Calculated properties

Mg$_5$Rh$_6$Sb [Immm]; r2SCAN; bare conduction-electron plasma energy E$_p$: 4.88 eV; minimum unscreened plasma energy over polarizations: 4.72 eV; lowest-energy plasmon: 17.16 eV; Q$_{LSP}$ (−ε′/ε″) at 633 nm: 0.26; solar absorptance of an opaque sample: 40 %; visible light transmittance of a 10 nm film: 29 %
Pt9Zn2Sn [P4/mmm]; r2SCAN; bare conduction-electron plasma energy E$_p$: 4.49 eV; minimum unscreened plasma energy over polarizations: 3.69 eV; lowest-energy plasmon: 21.36 eV; solar absorptance of an opaque sample: 37 %; visible light transmittance of a 10 nm film: 12 %; hyperbolic window width: 0.00 eV
Ir$_3$Mg$_2$Ti$_2$ [R-3m]; r2SCAN; bare conduction-electron plasma energy E$_p$: 3.76 eV; minimum unscreened plasma energy over polarizations: 2.87 eV; lowest-energy plasmon: 14.15 eV; solar absorptance of an opaque sample: 45 %; visible light transmittance of a 10 nm film: 27 %; hyperbolic window width: 0.00 eV
LaYZn2Ge2 [P63/mmc]; r2SCAN; bare conduction-electron plasma energy E$_p$: 2.28 eV; minimum unscreened plasma energy over polarizations: 1.79 eV; lowest-energy plasmon: 14.06 eV; solar absorptance of an opaque sample: 50 %; visible light transmittance of a 10 nm film: 24 %; hyperbolic window width: 0.03 eV
AlInY$_4$Zn$_2$ [R-3m]; r2SCAN; bare conduction-electron plasma energy E$_p$: 2.68 eV; minimum unscreened plasma energy over polarizations: 2.41 eV; lowest-energy plasmon: 12.80 eV; solar absorptance of an opaque sample: 45 %; visible light transmittance of a 10 nm film: 20 %; hyperbolic window width: 0.00 eV
IrRuScSi$_2$ [I-4m2]; r2SCAN; bare conduction-electron plasma energy E$_p$: 4.98 eV; minimum unscreened plasma energy over polarizations: 4.39 eV; lowest-energy plasmon: 18.58 eV; solar absorptance of an opaque sample: 47 %; visible light transmittance of a 10 nm film: 27 %; hyperbolic window width: 0.00 eV
CrMn$_2$V [P4/mmm]; r2SCAN; bare conduction-electron plasma energy E$_p$: 4.87 eV; lowest-energy plasmon: 15.24 eV; solar absorptance of an opaque sample: 49 %; visible light transmittance of a 10 nm film: 26 %; hyperbolic window width: 0.00 eV; average interband dielectric loss factor ε″ over the 800–2500 nm band: 15
L12 Mn$_3$Sb [Pm-3m]; r2SCAN; bare conduction-electron plasma energy E$_p$: 3.70 eV; lowest-energy plasmon: 16.22 eV; solar absorptance of an opaque sample: 48 %; visible light transmittance of a 10 nm film: 29 %; average interband dielectric loss factor ε″ over the 800–2500 nm band: 30
Ni$_3$Sc$_3$Zn$_8$ [Immm]; r2SCAN; bare conduction-electron plasma energy E$_p$: 3.82 eV; minimum unscreened plasma energy over polarizations: 2.95 eV; lowest-energy plasmon: 13.65 eV; Q$_{LSP}$ (−ε′/ε″) at 633 nm: 0.64; solar absorptance of an opaque sample: 33 %; visible light transmittance of a 10 nm film: 28 %
AlAsHf$_4$ [I422]; r2SCAN; bare conduction-electron plasma energy E$_p$: 2.87 eV; minimum unscreened plasma energy over polarizations: 2.53 eV; lowest-energy plasmon: 18.87 eV; solar absorptance of an opaque sample: 47 %; visible light transmittance of a 10 nm film: 25 %; hyperbolic window width: 0.00 eV
Ti3Nb3Au2 [R32]; r2SCAN; bare conduction-electron plasma energy E$_p$: 2.40 eV; lowest-energy plasmon: 14.54 eV; Q$_{LSP}$ (−ε′/ε″) at 633 nm: 0.42; solar absorptance of an opaque sample: 33 %; visible light transmittance of a 10 nm film: 17 %; hyperbolic window width: 0.00 eV
CaNaP$_2$Pt$_2$ [Pmc2$_1$]; r2SCAN; bare conduction-electron plasma energy E$_p$: 2.69 eV; minimum unscreened plasma energy over polarizations: 2.33 eV; lowest-energy plasmon: 16.92 eV; solar absorptance of an opaque sample: 61 %; hyperbolic window width: 0.04 eV
Ti3Ni3Pd [P63/m]; r2SCAN; bare conduction-electron plasma energy E$_p$: 2.12 eV; minimum unscreened plasma energy over polarizations: 2.07 eV; lowest-energy plasmon: 12.71 eV; solar absorptance of an opaque sample: 43 %; visible light transmittance of a 10 nm film: 15 %; hyperbolic window width: 0.00 eV
C$_3$Nb$_2$Sc$_2$ [C2/m]; r2SCAN; bare conduction-electron plasma energy E$_p$: 3.68 eV; minimum unscreened plasma energy over polarizations: 2.73 eV; lowest-energy plasmon: 17.04 eV; solar absorptance of an opaque sample: 52 %; visible light transmittance of a 10 nm film: 38 %; hyperbolic window width: 0.00 eV
AuCLa$_2$Mn [P4/mmm]; r2SCAN; bare conduction-electron plasma energy E$_p$: 2.93 eV; minimum unscreened plasma energy over polarizations: 2.52 eV; lowest-energy plasmon: 12.32 eV; Q$_{LSP}$ (−ε′/ε″) at 633 nm: 0.06; solar absorptance of an opaque sample: 48 %; visible light transmittance of a 10 nm film: 35 %
HKPo [Pm]; r2SCAN+rVV10; bare conduction-electron plasma energy E$_p$: 3.33 eV; minimum unscreened plasma energy over polarizations: 0.70 eV; lowest-energy plasmon: 2.94 eV; threshold photon energy ħω_ib for interband absorption: 3.66 eV; transparency window width above the plasmon energy: 0.71 eV; solar absorptance of an opaque sample: 64 %
AgCa$_3$Ga$_3$Sn$_2$ [P-62m]; r2SCAN; bare conduction-electron plasma energy E$_p$: 3.42 eV; minimum unscreened plasma energy over polarizations: 3.24 eV; lowest-energy plasmon: 13.15 eV; Q$_{LSP}$ (−ε′/ε″) at 633 nm: 0.29; solar absorptance of an opaque sample: 39 %; visible light transmittance of a 10 nm film: 18 %
Hf5TiC5 [C2/m]; r2SCAN; bare conduction-electron plasma energy E$_p$: 3.36 eV; minimum unscreened plasma energy over polarizations: 3.02 eV; lowest-energy plasmon: 21.22 eV; solar absorptance of an opaque sample: 51 %; visible light transmittance of a 10 nm film: 27 %; hyperbolic window width: 0.00 eV
MnPtZn$_2$ [Fm-3m]; r2SCAN; bare conduction-electron plasma energy E$_p$: 7.02 eV; lowest-energy plasmon: 14.35 eV; Q$_{LSP}$ (−ε′/ε″) at 633 nm: 0.45; solar absorptance of an opaque sample: 35 %; visible light transmittance of a 10 nm film: 42 %; average interband dielectric loss factor ε″ over the 800–2500 nm band: 13
Ca$_2$Rh$_3$Zr [Cmmm]; r2SCAN; bare conduction-electron plasma energy E$_p$: 4.99 eV; minimum unscreened plasma energy over polarizations: 4.87 eV; lowest-energy plasmon: 11.06 eV; Q$_{LSP}$ (−ε′/ε″) at 633 nm: 0.40; solar absorptance of an opaque sample: 40 %; visible light transmittance of a 10 nm film: 38 %
Ba$_2$Si$_3$SnZn$_4$ [P-4m2]; r2SCAN; bare conduction-electron plasma energy E$_p$: 4.38 eV; minimum unscreened plasma energy over polarizations: 1.14 eV; lowest-energy plasmon: 12.45 eV; solar absorptance of an opaque sample: 44 %; visible light transmittance of a 10 nm film: 20 %; hyperbolic window width: 0.33 eV
Ca$_3$Ni$_2$P$_3$ [Cmcm]; r2SCAN; bare conduction-electron plasma energy E$_p$: 2.26 eV; minimum unscreened plasma energy over polarizations: 1.01 eV; lowest-energy plasmon: 15.72 eV; solar absorptance of an opaque sample: 59 %; visible light transmittance of a 10 nm film: 37 %; hyperbolic window width: 0.33 eV
As$_2$Rh$_9$Sn$_3$Y$_3$ [P-62m]; r2SCAN; bare conduction-electron plasma energy E$_p$: 3.32 eV; minimum unscreened plasma energy over polarizations: 1.93 eV; lowest-energy plasmon: 17.72 eV; solar absorptance of an opaque sample: 44 %; visible light transmittance of a 10 nm film: 26 %; hyperbolic window width: 0.00 eV
Ca2Pt2AlSn3 [Cm]; r2SCAN; bare conduction-electron plasma energy E$_p$: 3.94 eV; minimum unscreened plasma energy over polarizations: 3.52 eV; lowest-energy plasmon: 13.94 eV; solar absorptance of an opaque sample: 45 %; visible light transmittance of a 10 nm film: 24 %; hyperbolic window width: 0.00 eV